First-principles data

Formula	Space group	Method	Localized surface plasmon resonance quality factor −ε1/ε2 at 633 nm	Solar absorptance αs (opaque) [%]	Visible light transmission (VLT) through a 10 nm film [%]	Hyperbolic window width [eV]	⟨ε2^inter⟩ (800–2500 nm)
Sb₂Po₂Se	R3̄m, rhombohedral	r2SCAN+rVV10	0.02	33	7	0.00	32